| Compound | Space group | Theory | Remark | Cross-section at the first peak of the N K edge by the Bethe-Salpeter equation [Mb] |
|---|---|---|---|---|
| ZnAl2GeN4 | Pmn21 | the Bethe-Salpeter equation for an X-ray absorption spectrum (on r2SCAN's bands) | at one of N's 3 sites | 2.63 |